DFT results

[r²SCAN] Au₁₀BaPb (Pmmm): total magnetic moment per formula unit = 0.00 μB
[r²SCAN] B₄FeRu₂Zr (P6̄m2) (remark: the magnetic order is undecided): total magnetic moment = 4.77 μB/formula unit
[r²SCAN] BaTi4S8 (R-3m) (remark: the magnetic order is undecided): total magnetic moment = 0.55 μB per formula unit
[r²SCAN+rVV10] BiCa₂I (P6₃/mmc): total magnetic moment per formula unit = 0.00 μB